IrNiPtTa in I-4m2 by r²SCAN => unit-cell volume 114.6 Å³, number of atoms in the cell 8, volume per atom 14.32 Å³
Hg2MgTe5Zn2 in C2221 by HSE => volume of the conventional unit cell (40 atoms) 1296 Å³
Pb3Si2O7 in R-3c by SevenNet-0 (machine-learned potential) => unit cell volume (hexagonal axes) 3710 Å³, number of atoms in the cell 216
N3TaW2 in R32 by r2SCAN+SOC => unit cell volume (hexagonal axes, Z = 3) 186.7 Å³
layered lithium cobalt oxide by RPBE => cell volume V (hexagonal axes) 101.7 Å³, number of formula units Z 3, volume per atom 8.474 Å³
Al5P3Sb2 in I-4m2 by GGA-PBEsol => unit cell volume 473.7 Å³, number of formula units Z 2
C3Hf4In2 in P-3m1 by r2SCAN+rVV10 => cell volume (Z = 1) 144.0 Å³
Ge2Se8SiSn in P-4 by MS-PBEl (remark: doubtful: it relaxed to a cell whose proportions differ from the given one's by over 8%) => unit-cell volume 375.0 Å³, number of atoms in the cell 12
FeLuNO in P4/mmm by HSE => unit cell volume (4 atoms) 48.41 Å³
MnCoAs4 in P2/m by GGA-PBEsol => volume of the conventional unit cell 89.75 Å³, number of formula units Z 1
La2I2Br in C2/m by r2SCAN+D4 => unit cell volume 767.2 Å³, number of formula units Z 4
AlIr2Mn in P4/mmm by DFT-LDA => cell volume (Z = 1) 52.41 Å³
FeNi3 in P63/mmc by r²SCAN => unit cell volume 86.64 Å³, number of atoms in the cell 8
Ga2N2Ti3V in P3m1 by r2SCAN+SOC => conventional cell volume 100.3 Å³, number of atoms in the cell 8
AsInY2 in Cmcm by r²SCAN => volume of the conventional unit cell (Z = 4) 424.5 Å³
Fe3LaO9Sr2 in P-3m1 by BEEF-vdW => unit cell volume (Z = 1) 174.8 Å³